Calculated properties

At the PBEsol level, zincblende SiGe shows a volume of the unit cell of 170.0 Å³, a number of formula units Z of 4 and a volume per atom of 21.26 Å³.

According to GFN1-xTB (tight binding), α-tin (space group Fd-3m) has a unit-cell volume (8 atoms) of 275.5 Å³.

At the PBEsol level, HgMgS2 (space group P63mc) shows a cell volume of 192.0 Å³ and a number of formula units Z of 2.

According to PET-OMAD-S (machine-learned potential), MgCdHgSe3 (space group Cm) has a unit-cell volume of 331.7 Å³ and a number of formula units Z of 2.

At the r2SCAN level, MgS (magnesium sulfide) (space group P42/mnm) shows a unit-cell volume of 189.2 Å³, a number of atoms in the cell of 8 and a volume per atom of 23.65 Å³.

At the PBEsol level, ordered AlP0.125As0.625Sb0.25 (space group R3m) shows a volume of the unit cell (hexagonal axes) of 1153 Å³ and a number of atoms in the cell of 48.

According to PET-MAD-S 1.6 (machine-learned potential), ZnRh2O4 (space group Fd-3m) has a unit cell volume (56 atoms) of 618.6 Å³.

According to optB86b-vdW, Ni3Zn (space group I4/mmm) has a unit cell volume (Z = 2) of 89.33 Å³.

At the r2SCAN level, La2MgRu2 (space group C2/c) shows a unit-cell volume of 466.0 Å³ and a number of atoms in the cell of 20.

According to PBEsol, PrLuSe3 (space group Cmcm) has a volume of the conventional unit cell (Z = 4) of 501.0 Å³.

According to r2SCAN+D4, La2CI2 (space group R-3m) has a unit cell volume (hexagonal axes, Z = 3) of 479.4 Å³.

At the HSE06+D3 level, YBeCCl (space group Pmmn) shows a unit-cell volume (8 atoms) of 118.1 Å³.

According to r2SCAN, Mg2CuGa3 (space group Pmm2) has a cell volume (6 atoms) of 102.8 Å³ and a volume per atom of 17.14 Å³.

According to PBEsol, KPSSe2 (space group Immm) has a cell volume V (20 atoms) of 551.8 Å³.

According to r2SCAN, TiNb2 (space group C2/m) has a unit-cell volume of 212.3 Å³ and a number of formula units Z of 4.

At the r2SCAN level, Zr10C9 (space group C2/c) shows a unit cell volume (Z = 4) of 1050 Å³.

At the PBEsol level, GeSi2C2Sn (space group P3m1) shows a volume of the unit cell of 92.21 Å³ and a number of formula units Z of 1.

At the PET-OMAD-S (machine-learned potential) level, HfRhPb (space group Pnma) shows a volume of the conventional unit cell of 239.1 Å³ and a number of atoms in the cell of 12.

At the PBEsol level, Y3AlTe6 (space group R-3) shows a unit cell volume (hexagonal axes) of 928.5 Å³ and a number of formula units Z of 3.

According to r2SCAN, PuAmO3 (space group Pnma) has a unit cell volume of 310.2 Å³, a number of formula units Z of 4 and a volume per atom of 15.51 Å³.

At the r2SCAN level, Be2TeO5 (space group C2/c) shows a unit cell volume of 312.3 Å³ and a number of formula units Z of 4.

According to r2SCAN0, Ti2GeC MAX phase (space group P63/mmc) has a conventional cell volume of 104.1 Å³ and a number of atoms in the cell of 8.

According to r2SCAN, Sc2S3 (scandium(III) sulfide) (space group Fddd) has a conventional cell volume of 1708 Å³ and a number of formula units Z of 16.

According to MACE-MPA-0 (machine-learned potential), MgLaGe2 (space group P4/mmm) has a conventional cell volume (Z = 1) of 93.24 Å³.

According to LDA, WO2 (tungsten dioxide) (space group Fm-3m) has a unit cell volume of 114.7 Å³, a number of atoms in the cell of 12 and a volume per atom of 9.555 Å³.

At the PBEsol level, AgCuS (silver copper sulfide) (space group Cmcm) shows a unit cell volume (Z = 4) of 211.4 Å³.

At the PBEsol level, RbYIn2Cl6 (space group R3) shows a cell volume V (hexagonal axes) of 1001 Å³ and a number of atoms in the cell of 30.

According to MACE-MPA-0 (machine-learned potential), Au2Al (space group P63/mmc) has a cell volume V of 101.9 Å³ and a number of formula units Z of 2.

According to PBEsol, NiAuCu2In2 (space group P3m1) has a volume of the unit cell (6 atoms) of 90.49 Å³.

At the rev-vdW-DF2 level, BaIn2O4 (space group R-3m) shows a unit-cell volume (hexagonal axes, Z = 3) of 365.6 Å³.

At the r2SCAN level, Y4IrSe2S (space group Imma) shows a cell volume of 761.0 Å³ and a number of atoms in the cell of 32.

According to PBEsol, InAlGa2P3As (space group Pm) has a unit cell volume of 176.6 Å³ and a number of formula units Z of 1.